Simulation summary

SnSc2S4 in Cmc21 by r2SCAN+rVV10 → net magnetic moment per formula unit 0.00 μB
hexagonal OsB2 by HSE06+D3 → total magnetic moment 0.00 μB per formula unit
Y2Sc2Si2C in I4/mmm by DFT (r2SCAN) → net magnetic moment 0.00 μB per formula unit
W2TaNaN4 in P63/mmc by DFT (r2SCAN) → total spin moment 0.00 μB per formula unit
Al3BeMn4 in P4/mmm by DFT (r2SCAN) → magnetic moment 0.00 μB/formula unit
CrOsP in Pnma by DFT (r2SCAN) → magnetic moment 0.00 μB/formula unit
Zr3Sb2O10 in P-1 by DFT (r2SCAN) → net magnetic moment 0.00 μB/formula unit
Ni4Pd3Pt in I4/mmm by optB86b-vdW → magnetic moment 4.14 μB/formula unit
ZnRh3Sc2 in P-3m1 by DFT (r2SCAN) → magnetic moment 0.00 μB/formula unit
FeKO2 in Pbca by r2SCAN+D3 (remark: in its own antiferromagnetic order) → magnetic moment 0.00 μB per formula unit
AuGeTe in Pca21 by r2SCAN+rVV10 → net moment 0.00 μB per formula unit
Mo2CaO6 in C2/m by DFT (PBEsol) (remark: another spin order may be lower) → magnetic moment 2.00 μB/formula unit